Simulation summary

- AuCu5 (Cmmm), neutral Cu vacancy (site 2 of 3), 36-atom cell: DFT (r2SCAN) mean radial displacement of the defect's first coordination shell (positive outward) -0.024 angstrom, largest atomic shift in the host crystal 0.091 angstrom
- Sc3In3AlN7 (R3m), neutral nitrogen-site vacancy (site 3 of 7), cell size N_atoms = 42: DFT (r2SCAN) mean radial displacement of the defect's first coordination shell (positive outward) 0.087 angstrom, largest atomic shift in the host crystal 0.091 angstrom
- HfSn3S6Se2 (Pm), neutral Sn vacancy (next to 6 S), 24-atom cell: r2SCAN+D3(BJ) mean radial displacement of the defect's first coordination shell (positive outward) -0.327 angstrom, largest atomic shift in the host crystal 2.225 angstrom
- CdZn3O4 (Pm), neutral zinc-site vacancy (site 1 of 6), cell size N_atoms = 32: DFT (r2SCAN) mean radial displacement of the defect's first coordination shell (positive outward) 0.147 angstrom, largest atomic shift in the host crystal 0.219 angstrom
- SrMgGaGe2 (I-4m2), neutral magnesium-site vacancy, cell size N_atoms = 25: DFT (r2SCAN) mean radial displacement of the defect's first coordination shell (positive outward) -0.163 angstrom, largest atomic shift in the host crystal 0.337 angstrom
- SrCuF4 (I4/mcm), neutral Sr vacancy, 24-atom cell: DFT (r2SCAN) mean radial displacement of the defect's first coordination shell (positive outward) 0.275 angstrom, largest atomic shift in the host crystal 0.452 angstrom
- Sc5In3N8 (Fmm2), neutral In-on-Sc antisite (site 2 of 4), 48-atom cell: hybrid DFT (HSE06) mean radial displacement of the defect's first coordination shell (positive outward) 0.047 angstrom, largest atomic shift in the host crystal 0.058 angstrom
- NaLiSiH6 (P312), neutral hydrogen-site vacancy, cell size N_atoms = 72: DFT (r2SCAN) mean radial displacement of the defect's first coordination shell (positive outward) -0.001 angstrom, largest atomic shift in the host crystal 0.094 angstrom
- Y4Rh3Pt (P4/mmm), neutral Rh vacancy (site 3 of 3), 32-atom cell: DFT (r2SCAN) mean radial displacement of the defect's first coordination shell (positive outward) -0.001 angstrom, largest atomic shift in the host crystal 0.007 angstrom
- LaY3Te4 (Cmmm), neutral lanthanum-on-yttrium antisite defect (site 1 of 2), cell size N_atoms = 32: DFT (r2SCAN) mean radial displacement of the defect's first coordination shell (positive outward) 0.098 angstrom, largest atomic shift in the host crystal 0.112 angstrom
- InAlN2 (R3m), neutral In-on-Al antisite (site 2 of 2), 32-atom cell: DFT (r2SCAN) mean radial displacement of the defect's first coordination shell (positive outward) 0.178 angstrom, largest atomic shift in the host crystal 0.224 angstrom
- gallium monosulfide (C2/m), neutral sulfur-site vacancy (site 3 of 3), cell size N_atoms = 36: r2SCAN+D3(BJ) mean radial displacement of the defect's first coordination shell (positive outward) -0.216 angstrom, largest atomic shift in the host crystal 0.315 angstrom
- SbAuF6 (P-1), neutral gold-site vacancy, cell size N_atoms = 32: DFT (PBEsol) mean radial displacement of the defect's first coordination shell (positive outward) 0.143 angstrom, largest atomic shift in the host crystal 0.391 angstrom